Calculated properties

Y8Sb3AsTe4 (#166)
functional: r2SCAN+rVV10
energy above hull: 12 meV/atom
cohesive energy: 5.09 eV/atom
states at Fermi level: 0.41 per eV per atom
unenhanced Sommerfeld coefficient: 15.4 mJ/(mol K²)
density: 6.02 g/cm³
formation energy with spin-orbit coupling: -1.576 eV/atom

Sc6Pd5Bi (#71)
functional: DFT-r2SCAN
energy above hull: 76 meV/atom
cohesive energy: 4.74 eV/atom
states at Fermi level: 0.51 per eV per atom
unenhanced Sommerfeld coefficient: 14.4 mJ/(mol K²)
density: 7.36 g/cm³
formation energy with spin-orbit coupling: -0.813 eV/atom

CoGaV3Se8 (#160)
functional: DFT-r2SCAN
isochoric heat capacity (50 K): 84 J/(mol K)
isochoric heat capacity (100 K): 196 J/(mol K)
isochoric heat capacity (200 K): 280 J/(mol K)
isochoric heat capacity (298 K): 303 J/(mol K)
isochoric heat capacity (600 K): 318 J/(mol K)
isochoric heat capacity (1000 K): 322 J/(mol K)

FePd2Au (R3m)
functional: DFT-r2SCAN
energy above hull: 70 meV/atom
cohesive energy: 4.16 eV/atom
states at Fermi level: 0.59 per eV per atom
unenhanced Sommerfeld coefficient: 5.52 mJ/(mol K²)
density: 12.81 g/cm³
formation energy with spin-orbit coupling: -0.092 eV/atom